Computed values

| crystal | symmetry | system | functional | remark | result | experiment |
|---|---|---|---|---|---|---|
| actinium tungsten oxide (AcWO4) | C2/c | - | r2SCAN+U | - | spacing between the uppermost valence band and the next one of like spin 2.17 eV | - |
| junction between InAs1−xPx (x = 0.1875) and magnesium selenide, (110) orientation, at the in-plane lattice constant of CdS0.75Te0.25 | - | - | HSE06 + SOC | - | valence band offset ΔEv (positive if lower in the second layer) 1.74 eV; computed energy gap of the first layer 0.496 eV; computed energy gap of the second layer 3.36 eV | - |
| intermetallic Rh2Cu2Zn | R-3m | - | PET-OMat-S (machine-learned potential) | - | lowest optical phonon frequency at Γ (imaginary shown as negative) 65.05 1/cm | - |
| vanadium nickel silicide (VNi2Si2) | I4/mmm | - | HSE06 hybrid DFT | - | elastic tensor component C44 72.31 GPa; maximum local spin moment 1.368 μB | - |
| Rb3BAs2 | C2/c | sheared by +3.6% between the [001] and [010] axes | r2SCAN meta-GGA | - | average nearest-neighbor distance 2.599 angstrom; minimum distance from B to its nearest neighbors 1.869 angstrom; distance from B to its farthest first-shell neighbor 1.870 angstrom | - |
| chromium manganese cobalt silicide (CrMnCoSi) | F-43m | - | r2SCAN meta-GGA | - | intraband plasma frequency 1.25 eV; √⟨v_F²⟩ 1.44 ×10⁵ m/s; product of electrical resistivity ρ and carrier mean free path λ 51.5 ×10⁻¹⁶ Ω m²; current spin polarisation P 100 % | - |
| Ti5Si3(0001)/Si(111) contact with Ge dopant atoms on interfacial Si sites | - | 1.95×10¹⁴ atoms/cm² | r2SCAN meta-GGA | another sort of site lies lower; an idealized interface; this method failed its lab check | ΦBn 0.48 eV; valence-band Schottky barrier 0.30 eV | - |
| Rb2Nb2P2S11 | P21/m | - | r2SCAN+rVV10 shifted to the HSE06 gap | - | principal refractive index at 589 nm (axis close to the bc-plane normal) 2.35; n(589 nm) at 4° from c 2.47; refractive index nb at 589 nm 2.55 | - |
| sodium lithium gallium arsenide (Na2LiGaAs2) | Cmce | (130) slab, Na termination above As, Na, LiGa, As, Na and As, from the bulk band edges | HSE06 hybrid DFT | - | surface electron affinity (EA) 1.86 eV | - |
| strontium iridium phosphide (SrIr2P2) | P3221 | (0001) slab, half a plane of Ir termination above P | r2SCAN meta-GGA | - | displacement of surface iridium atoms away from the middle of the slab -0.47 angstrom | - |
| VCrLaCaO6 | Pc | - | r2SCAN+U | - | net magnetic moment μ 0.00 μB per atom | - |
| K2NaAlSb2 | Ibam | - | r2SCAN+rVV10 | - | occupied Sb 5p band centre relative to the VBM -1.36 eV | - |
| ytterbium magnesium ruthenium oxide (Yb2MgRuO6) | R-3 | - | r2SCAN meta-GGA | - | E above hull 75 meV per atom; energy of cohesion 5.55 eV atom⁻¹; crystal density 8.20 g/cc; SOC-corrected formation energy -2.652 eV atom⁻¹ | - |
| intermetallic ErHg3 | P63/mmc | - | r2SCAN meta-GGA | - | bulk modulus K 72 GPa | - |
| aluminum protactinium bromide (AlPaBr8) | Pm | - | r2SCAN meta-GGA | - | crystal density 4.07 g/cc; formation energy ΔEcp relative to the most competing phases 16 meV per atom; energy of cohesion 3.51 eV atom⁻¹ | - |
| gadolinium orthogallate (001)/copper germanium selenide (010) stack | - | - | r2SCAN+rVV10 | - | work per unit area to separate the interface into two free surfaces 1.25 J/m^2; shortest distance across the interface 1.86 angstrom; interfacial dipole energy -1.42 eV | - |
| strontium calcium iron oxide (Sr4CaFe5O15) | P4/m | - | r2SCAN+U | - | ρλ product along the least favorable axis 33.1 ×10⁻¹⁶ Ω m²; current spin polarisation P 100 % | - |
| magnesium cadmium selenide (Mg4CdSe5) | P3m1 | - | HSE06 hybrid DFT | - | computed smallest direct gap 2.62 eV; computed band gap including spin-orbit coupling 2.48 eV | - |
| P-3m1 SrMg2N2(0001) on Pm-3m CsHgF3(100) | - | - | r2SCAN+rVV10 with HSE06 band edges | - | valence band offset ΔEv (positive if lower in the substrate) 1.52 eV; conduction band offset ΔEc (positive if lower in the substrate) 2.13 eV | - |
| Ni(001) on Al2O3(0001) (corundum structure) | - | - | r2SCAN+rVV10 | this method failed a lab check: a work of adhesion's change between two substrates | reversible work per unit area to separate the interface into two free surfaces 1.73 J/m^2; metal–substrate work of adhesion Wa (not exceeding 2σ_metal) 1.73 J/m^2; equilibrium wetting angle θeq 114 ° | Ni on Al2O3: work of adhesion = 0.645 J/m² (solid metal) |
| H4MnAs3NS6 | R3 | P_N, site fraction 1/4 | DFT-LDA | doubtful: it includes the strain energy of another functional's geometry | ΔE_sub 3.15 eV | - |
| Sc4NbN5 | Immm | - | r2SCAN meta-GGA | - | avg. Bader vol. (Sc) 8.6 Å³; avg. Bader vol. (Nb) 11.3 Å³; avg. Bader vol. (N) 13.1 Å³ | - |
| ZrSeS | Pmn21 | - | r2SCAN+rVV10 | - | monolayer thickness t (top to bottom atomic plane) 3.19 angstrom; single-layer strain on separation from the parent crystal 0.0 %; stacking period per layer in the parent crystal 6.13 angstrom; nearest atom-pair distance across the interlayer gap 3.75 angstrom | - |
| Rb2CuAsCl6 | Fm-3m | - | r2SCAN+rVV10 | - | cell volume per atom 24.5 Å3/atom | - |
| sodium mercury fluoride (Na3HgF7) | Cm | - | r2SCAN meta-GGA | - | Hg magnetic moment 0.52 μB | - |
| calcium palladium oxide (CaPdO3) | R-3 | - | DFT (PBEsol) | - | bulk modulus K 142 GPa | - |
| aluminum(100)/TiPtGe(100) stack | - | - | r2SCAN+rVV10 | - | shortest distance across the interface 2.43 angstrom; interfacial dipole energy 0.0298 eV | - |
| Pbcn Mo2C(010) on P42/n Ag4SiO4(110) | - | - | r2SCAN+rVV10 with HSE06 band edges | this method failed a lab check: a barrier's change between two metals on one substrate | ΦBn 0.50 eV; ΦBp 1.30 eV | - |
| C11H10N2O2S2 | P-1 | - | r2SCAN+rVV10 | - | E above hull 284 meV per atom; energy of cohesion 4.88 eV atom⁻¹; crystal density 1.64 g/cc | - |
| silver niobium selenide (Ag3NbSe4) | P-43m | temperature: 900, bands: hse06, carriers: electrons, doping: 19 | r2SCAN's bands fitted to HSE06's (with spin-orbit coupling) | - | energy gap Eg of the band structure used, at the HSE06+SOC level 2.14 eV | - |
| intermetallic Ca2MgPt2Sn3 | Cm | - | r2SCAN meta-GGA | - | real relative permittivity (n² − k²) at 633 nm -0.76; Im(ε) at 633 nm 18 | - |
| chalcopyrite SnZnN2 | I-42d | Ni_Sn, chemical potentials set by the host's decomposition products | r2SCAN with HSE06 band edges | - | defect formation energy at the valence band maximum (q = +2) 2.99 eV; defect formation energy at the valence band maximum (q = +1) 3.24 eV; defect formation energy at the valence band maximum (q = 0) 3.90 eV; defect formation energy at the valence band maximum (q = -1) 4.85 eV | - |